Within PET-OMat-S (machine-learned potential), RuAl7 in P4/mmm is found to have a volume of the conventional unit cell of 123.4 Å³, a number of formula units Z of 1 and a volume per atom of 15.42 Å³.

Within r²SCAN+U, Ni₁₇V₁₂O₄₈ in C2/m is found to have a volume of the unit cell of 1657 Å³ and a number of formula units Z of 2.

ReIr4 in I4/m was studied in GGA-PBEsol, where its unit cell volume (10 atoms) equals 141.2 Å³.

Within rev-vdW-DF2, YCu2 in Imma is found to have a unit cell volume of 211.9 Å³, a number of atoms in the cell of 12 and a volume per atom of 17.66 Å³.